Computed values

crystal & space group & system & method & electronic heat capacity coefficient γ [mJ/(mol K²)] \\
\hline
W2MoGeC4 & P3m1 & - & PBEsol+DMFT & 8.592 \\
Se$_{3}$TeVW & C2/m & - & PBEsol+DMFT & 13.566 \\
Al$_{4}$Co$_{2}$Ir$_{3}$ & Pmmm & on the lattice of Co2Cu3Al4 & PBEsol+DMFT & 83.034 \\
BaN$_{2}$NbO$_{8}$ & P-3m1 & - & PBEsol+DMFT & 19.74 \\